First-principles data

formula & space group & system & method & result \\
\hline
half-Heusler HfIrSb & F-43m & calculated at 600 K & r2SCAN meta-GGA & frequency at which the normalised accumulated lattice thermal conductivity reaches 50% 82 1/cm; frequency at which the normalised accumulated lattice thermal conductivity reaches 90% 143 1/cm \\
NdCuO2 & R-3m & calculated at 300 K & r2SCAN meta-GGA & frequency at which the normalised accumulated lattice thermal conductivity reaches 50% 48 1/cm; frequency at which the normalised accumulated lattice thermal conductivity reaches 90% 156 1/cm \\
Ba2CaUO6 & P21/c & at 300 K & r2SCAN meta-GGA & frequency at which the normalised accumulated lattice thermal conductivity reaches 50% 48 1/cm; frequency at which the normalised accumulated lattice thermal conductivity reaches 90% 367 1/cm \\
CsSmMnSe3 & Cmcm & calculated at 600 K & r2SCAN+rVV10 & frequency at which the normalised accumulated lattice thermal conductivity reaches 50% 41 1/cm; frequency at which the normalised accumulated lattice thermal conductivity reaches 90% 133 1/cm \\
Mg3SnTe4 & P2/c & at 300 K & r2SCAN+rVV10 & frequency at which the normalised accumulated lattice thermal conductivity reaches 50% 33 1/cm; frequency at which the normalised accumulated lattice thermal conductivity reaches 90% 70 1/cm \\
CaBiRuO6 & P-31c & calculated at 600 K & r2SCAN meta-GGA & frequency at which the normalised accumulated lattice thermal conductivity reaches 50% 54 1/cm; frequency at which the normalised accumulated lattice thermal conductivity reaches 90% 170 1/cm \\
Cs2MoSe4 & Pnma & calculated at 300 K & r2SCAN+rVV10 & frequency at which the normalised accumulated lattice thermal conductivity reaches 50% 19 1/cm; frequency at which the normalised accumulated lattice thermal conductivity reaches 90% 42 1/cm \\
SrZr3O4F6 & Fm-3m & at 300 K & r2SCAN meta-GGA & frequency at which the normalised accumulated lattice thermal conductivity reaches 50% 74 1/cm; frequency at which the normalised accumulated lattice thermal conductivity reaches 90% 245 1/cm \\
spinel MgCo2O4 & - & calculated at 300 K & r2SCAN+U & frequency at which the normalised accumulated lattice thermal conductivity reaches 50% 104 1/cm; frequency at which the normalised accumulated lattice thermal conductivity reaches 90% 245 1/cm \\
Sr6Y2Al4O15 & C2 & calculated at 300 K & r2SCAN meta-GGA & frequency at which the normalised accumulated lattice thermal conductivity reaches 90% 416 1/cm \\
MgMnMo2N4 & P2/c & calculated at 300 K & r2SCAN meta-GGA & frequency at which the normalised accumulated lattice thermal conductivity reaches 50% 173 1/cm; frequency at which the normalised accumulated lattice thermal conductivity reaches 90% 291 1/cm \\
ZnFeSi2O6 & C2/c & calculated at 300 K & r2SCAN+U & frequency at which the normalised accumulated lattice thermal conductivity reaches 50% 71 1/cm; frequency at which the normalised accumulated lattice thermal conductivity reaches 90% 272 1/cm \\
Zn2PtO4 & P4_322 & calculated at 600 K & r2SCAN meta-GGA & frequency at which the normalised accumulated lattice thermal conductivity reaches 50% 46 1/cm; frequency at which the normalised accumulated lattice thermal conductivity reaches 90% 90 1/cm \\
FeTa2S6 & Cm & calculated at 600 K & r2SCAN+rVV10 & frequency at which the normalised accumulated lattice thermal conductivity reaches 50% 50 1/cm; frequency at which the normalised accumulated lattice thermal conductivity reaches 90% 109 1/cm \\
GdZnAsO & P4/nmm & calculated at 300 K & r2SCAN meta-GGA & frequency at which the normalised accumulated lattice thermal conductivity reaches 50% 61 1/cm; frequency at which the normalised accumulated lattice thermal conductivity reaches 90% 367 1/cm \\
ZnCo2SbO6 & P1 & calculated at 600 K & r2SCAN+U & frequency at which the normalised accumulated lattice thermal conductivity reaches 50% 66 1/cm; frequency at which the normalised accumulated lattice thermal conductivity reaches 90% 177 1/cm \\
CoMoTeO6 & P2_12_12 & calculated at 300 K & r2SCAN+U+rVV10 & frequency at which the normalised accumulated lattice thermal conductivity reaches 50% 54 1/cm; frequency at which the normalised accumulated lattice thermal conductivity reaches 90% 223 1/cm \\
Na3Sr3GaP4 & P63mc & at 600 K & r2SCAN+rVV10 & frequency at which the normalised accumulated lattice thermal conductivity reaches 50% 38 1/cm; frequency at which the normalised accumulated lattice thermal conductivity reaches 90% 115 1/cm \\
GeTe & Pnma & calculated at 300 K & r2SCAN+rVV10 & frequency at which the normalised accumulated lattice thermal conductivity reaches 50% 42 1/cm; frequency at which the normalised accumulated lattice thermal conductivity reaches 90% 79 1/cm \\
wadsleyite (Mg2SiO4) & Imma & calculated at 300 K & r2SCAN meta-GGA & frequency at which the normalised accumulated lattice thermal conductivity reaches 50% 114 1/cm; frequency at which the normalised accumulated lattice thermal conductivity reaches 90% 256 1/cm \\
Sc2P3N7 & P-42_1m & calculated at 300 K & r2SCAN meta-GGA & frequency at which the normalised accumulated lattice thermal conductivity reaches 50% 92 1/cm; frequency at which the normalised accumulated lattice thermal conductivity reaches 90% 278 1/cm \\
LaZn2PN4 & I-42m & calculated at 300 K & r2SCAN meta-GGA & frequency at which the normalised accumulated lattice thermal conductivity reaches 50% 66 1/cm; frequency at which the normalised accumulated lattice thermal conductivity reaches 90% 181 1/cm \\
RbScS2 & R-3m & calculated at 300 K & r2SCAN meta-GGA & frequency at which the normalised accumulated lattice thermal conductivity reaches 50% 61 1/cm; frequency at which the normalised accumulated lattice thermal conductivity reaches 90% 215 1/cm \\
Tl2Nb6VCl18 & R-3 & at 600 K & r2SCAN+U & frequency at which the normalised accumulated lattice thermal conductivity reaches 50% 62 1/cm; frequency at which the normalised accumulated lattice thermal conductivity reaches 90% 229 1/cm \\
ZrRuTe & F-43m & at 600 K & r2SCAN meta-GGA & frequency at which the normalised accumulated lattice thermal conductivity reaches 50% 91 1/cm; frequency at which the normalised accumulated lattice thermal conductivity reaches 90% 163 1/cm \\
BaMo2TeO9 & P21 & at 300 K & r2SCAN meta-GGA & frequency at which the normalised accumulated lattice thermal conductivity reaches 50% 40 1/cm; frequency at which the normalised accumulated lattice thermal conductivity reaches 90% 283 1/cm \\
Cu2HgSnTe3S & Cm & calculated at 300 K & r2SCAN+rVV10 & frequency at which the normalised accumulated lattice thermal conductivity reaches 50% 21 1/cm; frequency at which the normalised accumulated lattice thermal conductivity reaches 90% 67 1/cm \\
Mg2AlCr3S8 & R-3m & calculated at 600 K & r2SCAN meta-GGA & frequency at which the normalised accumulated lattice thermal conductivity reaches 50% 64 1/cm; frequency at which the normalised accumulated lattice thermal conductivity reaches 90% 180 1/cm \\
ramsdellite MnO2 & Pnma & at 300 K & r2SCAN+U & frequency at which the normalised accumulated lattice thermal conductivity reaches 50% 128 1/cm; frequency at which the normalised accumulated lattice thermal conductivity reaches 90% 278 1/cm \\
Mg2GaVO6 & R3 & calculated at 300 K & r2SCAN meta-GGA & frequency at which the normalised accumulated lattice thermal conductivity reaches 50% 75 1/cm; frequency at which the normalised accumulated lattice thermal conductivity reaches 90% 266 1/cm \\
Na3AuS2 & R-3c & at 300 K & r2SCAN meta-GGA & frequency at which the normalised accumulated lattice thermal conductivity reaches 50% 34 1/cm; frequency at which the normalised accumulated lattice thermal conductivity reaches 90% 116 1/cm \\
KNa2BN2 & I4/mmm & calculated at 300 K & r2SCAN meta-GGA & frequency at which the normalised accumulated lattice thermal conductivity reaches 50% 105 1/cm; frequency at which the normalised accumulated lattice thermal conductivity reaches 90% 230 1/cm \\